DFT results

With HSE06 hybrid DFT, we obtain for orthorhombic titanium orthosilicate (TiSiO4) (space group Imm2) a computed smallest direct band-gap energy Eg,dir of 5.84 eV, a crystal density of 1.71 g cm⁻³ and a signed distance to the hull of all other phases (positive above) of 44 meV per atom.
With r²SCAN+rVV10, we obtain for cubic K2TeCl6 (space group Fm-3m) a ΔEf of -1.51 eV atom⁻¹.